DFT results

Q: What does r2SCAN+U give for monoclinic Zn2Ni3O8 (C2/m)?
A: The formation energy relative to the convex hull is 81 meV/atom and the density ρ is 5.73 g cm⁻³.